Computed values

- Mn1 O2 in Pbcn: HSE06 magnetic moment 0.00 μB per formula unit
- ZrW2Cr3N6 in P312: MS-PBEl (remark: another spin order may be lower) net moment per formula unit 5.48 μB
- gamma-NaFeO2: r2SCAN+U net moment m per formula unit 0.00 μB
- Mg1 Ru2 S3 in I4/mmm: r²SCAN total spin moment per formula unit 0.00 μB
- F5 Sc1 Sr1 in C2/c: r²SCAN magnetic moment per formula unit 0.00 μB
- WMoRhCo5 in Amm2: r²SCAN (remark: another spin order may be lower) net moment m per formula unit 3.19 μB
- Br1 Hf2 I1 N2 in P21/m: r2SCAN+D4 total magnetic moment 0.00 μB/formula unit
- Co7 Y2 in R-3m: r²SCAN net magnetisation 10.22 μB per formula unit
- Ba6 N1 P2 Pd1 in P21/c: r2SCAN+rVV10 total spin moment 1.0 μB/formula unit
- tetragonal LaNbO4: r2SCAN+rVV10 net magnetisation 0.00 μB per formula unit
- Gd1 Na1 Se2 in R-3m: PBEsol (remark: other calculations of this phase find no net moment) net moment per formula unit 7.0 μB
- Ge1 Mo1 O4 in Amm2: r²SCAN magnetic moment per formula unit 0.00 μB